Computed values

Compound; Symmetry; Functional; Result
monoclinic CuAg₄Au₃Al; Cm, #8; PET-OMat-S (machine-learned potential); conventional cell volume (18 atoms) 303.9 Å³
Ac2V2O3Te2; I4/mmm; r2SCAN; "unit cell volume 368.8 Å³; number of atoms in the cell 18"
tetragonal TiPtAu; I4mm, #107; PBEsol; "unit-cell volume 94.87 Å³; number of formula units Z 2"
tetragonal Hf₂TiN₃; I4/mmm, #139; PBE; conventional cell volume (12 atoms) 133.4 Å³
ScZr3Al2; P-4m2; r2SCAN; "unit-cell volume (6 atoms) 128.7 Å³; volume per atom 21.45 Å³"
hexagonal CsRbLa₂O₄; P-6m2, #187; MS-PBEl; "unit cell volume 167.2 Å³; number of formula units Z 1"
CaPd2Ga; Fm-3m; PBEsol; "unit cell volume (Z = 4) 270.9 Å³; volume per atom 16.93 Å³"
monoclinic Cd₂SeS; Cm, #8; PBEsol; "unit-cell volume 423.7 Å³; number of formula units Z 4; volume per atom 26.48 Å³"
tetragonal RuGa₃; P4₂/mnm, #136; r2SCAN; "unit cell volume 280.8 Å³; number of formula units Z 4"
Sc6Mg23; Fm-3m; r2SCAN; "volume of the unit cell 2696 Å³; number of formula units Z 4; volume per atom 23.24 Å³"
orthorhombic Sn₂Si₂CGe₃; Amm2, #38; LDA; "cell volume V 328.2 Å³; number of formula units Z 2"
trigonal Ni₂CuAl₃; P-3m1, #164; HSE12s; "cell volume 72.73 Å³; number of atoms in the cell 6; volume per atom 12.12 Å³"
monoclinic HfTi₅C₅; C2/m, #12; r2SCAN; "cell volume 254.5 Å³; number of atoms in the cell 22; volume per atom 11.57 Å³"
HfTi3; Cmcm; r2SCAN; unit cell volume (16 atoms) 297.8 Å³
cubic Ba₂ZnMoO₆; Fm-3m, #225; CHGNet 0.3.0+D3(BJ) (machine-learned potential); conventional cell volume (Z = 4) 547.0 Å³
orthorhombic NaFeGeO₄; Pnma, #62; r2SCAN; "unit-cell volume 282.8 Å³; number of atoms in the cell 28"
triclinic FrHS₂O₇; P-1, #2; r2SCAN; "cell volume (Z = 2) 368.9 Å³; volume per atom 16.77 Å³"
rhombohedral NaFeO₂; R-3m, #166; LDA; "cell volume (hexagonal axes) 108.4 Å³; number of atoms in the cell 12"
Ba2NiC2; P-3m1; r2SCAN; cell volume (Z = 1) 114.0 Å³
hexagonal Ti₄Fe₃Zn₅; P-6m2, #187; r2SCAN; cell volume V (Z = 1) 169.9 Å³
tetragonal Fe₄Ni₃; I4/mmm, #139; r2SCAN; cell volume (Z = 2) 158.1 Å³
rhombohedral HgGaSbTe; R3m, #160; PET-MAD-S 1.6 (machine-learned potential); volume of the conventional unit cell (hexagonal axes, 12 atoms) 384.2 Å³
monoclinic HfSe₃; P2₁/m, #11; HSE06+D3(BJ); "unit-cell volume 176.1 Å³; number of atoms in the cell 8"
orthorhombic Y₂ZnSe₄; Cmcm, #63; r2SCAN+rVV10; unit cell volume (Z = 4) 788.2 Å³
beta-HgS; -; PET-OMAD-S (machine-learned potential); "unit cell volume 202.6 Å³; number of atoms in the cell 8; volume per atom 25.33 Å³"
triclinic Ti₂Mo₈AlNi; P-1, #2; r2SCAN; cell volume (Z = 1) 182.9 Å³
orthorhombic Sr₂Er₂Cr₄O₁₁; Cmmm, #65; PBE+U; cell volume V (38 atoms) 462.1 Å³
tetragonal NaLiSrGeS₄; I-4, #82; r2SCAN; "unit cell volume 357.4 Å³; number of atoms in the cell 16"
cubic UGe₃; Pm-3m, #221; TM; "volume of the conventional unit cell 70.34 Å³; number of formula units Z 1; volume per atom 17.58 Å³"
La2Cu3Ga6; P-62m; r2SCAN; "cell volume (Z = 1) 208.6 Å³; volume per atom 18.96 Å³"
orthorhombic CeWFeB₆; Imm2, #44; r2SCAN; "unit-cell volume 176.2 Å³; number of atoms in the cell 18; volume per atom 9.790 Å³"
tetragonal SnSiGe₂; P-4m2, #115; LDA; "unit-cell volume 96.34 Å³; number of formula units Z 1; volume per atom 24.09 Å³"